Computed values

HSE06 gives monoclinic SnLa₂TiO₆ (P2₁/c) a calculated band gap of 2.0 eV. HSE06 predicts that CuSi2P3 (Imm2) (at 3 GPa) has a calculated band gap of 0.3 eV.